* LiFe(HPO3)2 [I-42d]: r²SCAN+U electric field gradient (EFG) Vzz at lithium nuclei 0.172 ×10²¹ V/m², electric field gradient asymmetry η at the lithium nucleus 0.14, magnitude of e²qQ/h at the Li site 0.167 MHz, Li NQR frequency ν_NQR (highest line) 0.084 MHz, electric field gradient (EFG) Vzz at iron nuclei -3.18 ×10²¹ V/m², electric field gradient asymmetry η at the iron nucleus 0.00
* SrRu2Sn2 [I4/mmm]: PBEsol (remark: without LO-TO splitting) highest phonon wavenumber at q = 0 (without LO–TO splitting) 243 1/cm